DFT results

trigonal RbNaTcBr₆ (P3̄1c)
functional: r2SCAN+rVV10
TCW: -16 K

rhombohedral Cd₃Zn₂S₂Se₃ (R3m), (112̄0) face, 8.2 Å slab
functional: r2SCAN+D3(BJ)
remark: doubtful: it includes the strain energy of another functional's geometry
γ_surf: 0.46 J/m^2

ScFe6In6 (Immm)
functional: r²SCAN
electric field gradient (EFG) Vzz at scandium nuclei: -0.63 ×10²¹ V/m²
ηQ(Sc): 0.73
magnitude of the Sc quadrupole coupling constant: 3.36 MHz
position of the highest-frequency peak in the scandium NQR spectrum: 0.678 MHz

BaS3 (P21212), S vacancy, site 4c at 0.19 0.21 0.59
functional: HSE06
remark: The perfect crystal gains by a distortion that a defect or a carrier set off in another calculation, so it is probably unstable at 0 K, and these numbers are for the undistorted form
(2-/0) thermodynamic transition level above the valence band edge: 1.69 eV
(2-/0) thermodynamic transition level below the conduction band edge: 0.30 eV

tetragonal strontium copper borate (I4/mcm), (1 1 2) face, terminated by O (out of 3 O), with B, 2 O, Cu, 2 O (out of 3 O) and Sr₂Cu₂B₂O₂ beneath, from the bulk band edges
functional: r²SCAN
surface ionization energy: 5.61 eV

W2N3 (P63/mmc)
functional: r2SCAN+rVV10
reflectivity (450 nm): 41 %
reflectivity (550 nm): 34 %
reflectivity (633 nm): 34 %
reflectivity (650 nm): 34 %

tetragonal IrCo₈ (I4/mmm), at 16 GPa
functional: PBEsol+SOC
DOS within ~0.2 eV of EF: 1.373 states/eV per atom
largest local spin magnetic moment μ_spin: 1.473 μ_B
maximum absolute m_orb over all atomic sites: 0.069 μ_B

monoclinic Hf₂Nb₄Al₃C₃ (C2/c)
functional: r²SCAN
average Bader charge of Hf: 1.56 e
average Bader charge of Nb: 1.07 e
average Bader charge of Al: -0.50 e
average Bader charge of C: -1.95 e

orthorhombic Rb₂NaCdCl₅ (Cmc2₁)
functional: HSE06
calculated band-gap energy: 4.92 eV

rhombohedral ScTiN₂ (R3̄m)
functional: r²SCAN
magnitude of the Ti quadrupole coupling constant: 3.30 MHz
position of the highest-frequency peak in the titanium NQR spectrum: 0.706 MHz
electric field gradient (EFG) Vzz at nitrogen nuclei: -0.17 ×10²¹ V/m²
ηQ(N): 0.00
magnitude of the N quadrupole coupling constant: 0.082 MHz
position of the highest-frequency peak in the nitrogen NQR spectrum: 0.061 MHz

monoclinic CaYIr (C2/m)
functional: r²SCAN
reflectivity (450 nm): 48 %
reflectivity (550 nm): 46 %
reflectivity (633 nm): 51 %
reflectivity (650 nm): 51 %

monoclinic Nb₂Se₅ (C2/c)
functional: r²SCAN
min. optical phonon freq. at Γ (imag. as negative): 24.89 cm⁻¹

monoclinic Ti₃O₃N₂ (Cm)
functional: r²SCAN
maximum longitudinal piezoelectric coefficient e33*: 1.34 C/m²
highest longitudinal piezoelectric charge constant d: 4.4 pC/N
largest shear piezoelectric strain coefficient: 5.0 pC/N
absolute value of the hydrostatic piezoelectric modulus dh: 4.3 pC/N
longitudinal g_max: 10.8 mV m/N
maximum thickness-mode electromechanical coupling coefficient k_t²: 1.4 %

Hf3Pt2Al4 (C2/m)
functional: r²SCAN
D(EF): 0.48 per eV per atom

CaSiF6 (Fm-3m)
functional: PET-MAD-S 1.6 (machine-learned potential)
min. optical phonon freq. at Γ (imag. as negative): -43.02 cm⁻¹

monoclinic Li(N₂H₄)(BH₄) (Cc)
functional: r2SCAN+rVV10
elastic constant C11: 34.7 GPa
elastic constant C12: 8.0 GPa
elastic constant C13: 12.6 GPa
elastic constant C22: 28.4 GPa
elastic constant C23: 13.3 GPa
elastic constant C33: 22.6 GPa

rhombohedral LaCuAu₄Al₂ (R3̄m)
functional: r²SCAN
D(EF): 0.34 per eV per atom

BaCaAuGa (R3m)
functional: M06-SX
remark: doubtful
average band velocity magnitude at EF: 4.940 10⁵ m/s

tetragonal MgIn₂GeN₄ (I4̄2m), 300 K
functional: r²SCAN
ω at 50% κph accumulation: 80 cm⁻¹
ω at 90% κph accumulation: 139 cm⁻¹

rhombohedral Sr₂Ag₁₂Al₅ (R3̄m)
functional: r²SCAN
interband part of Im ε(ω) at a photon energy of 0.5 eV: 98
interband part of Im ε(ω) at a photon energy of 0.75 eV: 94
interband part of Im ε(ω) at a photon energy of 1 eV: 67
interband part of Im ε(ω) at a photon energy of 1.25 eV: 39
interband part of Im ε(ω) at a photon energy of 1.5 eV: 25
interband part of Im ε(ω) at a photon energy of 2 eV: 12

MgF₂(110) on top of ZnPtF₆(011̄2)
functional: r2SCAN+rVV10 with HSE06 band edges
hole barrier from MgF₂ into ZnPtF₆: -1.58 eV
electron barrier from ZnPtF₆ into MgF₂: 3.78 eV

orthorhombic Ca₅YAg₆ (Cmmm)
functional: r²SCAN
elastic constant C44: 19.3 GPa
elastic constant C55: 20.8 GPa
elastic constant C66: 15.7 GPa

monoclinic CoNi (Cm)
functional: r²SCAN
Co 3d partial density of states at the Fermi level per eV per Co atom: 0.79
Ni 3d partial density of states at the Fermi level per eV per Ni atom: 0.68

rhombohedral Na₂BaPb₂TeSe₃ (R3m)
functional: r2SCAN+rVV10
hydrogenic acceptor ionization energy EA: 35.1 meV
effective acceptor Bohr radius aA: 5.0 Å
hydrogenic donor binding energy: 2.8 meV
orbit radius of a donor electron in the hydrogenic model: 57.8 Å
static relative permittivity εr screening a point charge: 47.4